Calculated properties

Task: estimate the r²SCAN+rVV10 result for Sr$_6$PN [C2/m, #12].
Answer: EFG asymmetry parameter η at the P site 0.60 and EFG asymmetry parameter η at the N site 0.61

Q: What does r2SCAN meta-GGA give for LaRhPdIn [P-6m2, #187]?
A: The C$_{abs}$/V of a small sphere in water (400–700 nm) is 20 μm²/μm³ and the C$_{abs}$/V of a small sphere in water (700–1350 nm) is 6.4 μm²/μm³.